First-principles data

niobium ruthenium tin boride Nb2Ru5SnB2 [P4/mbm] / DFT (r2SCAN) / optical absorption per unit volume of a small spherical particle in water between 400 and 700 nm 7.8 μm²/μm³ / optical absorption per unit volume of a small spherical particle in water between 700 and 1350 nm 2.5 μm²/μm³
double perovskite AlO6SbSr2 / r²SCAN shifted to the HSE06 gap / photon energy at which the direct absorption coefficient reaches 10 μm⁻¹ 6.06 eV / α_direct at λ = 589 nm 0.00 per μm / ideal solar cell efficiency η (thickness L = 0.5 μm, direct absorption) 0.0 %
barium lanthanum ruthenium germanide BaLaRu2Ge2 [P4mm] / DFT (r2SCAN) / density of states at the Fermi level 0.61 per eV per atom
Pd(110)/arsenene monolayer contact / r²SCAN+rVV10 (remark: the sheet didn't stay whole) / unrelaxed separation energy per unit area 3.635 J m⁻² / monolayer–substrate separation 1.658 angstrom / WF of the contact 4.816 eV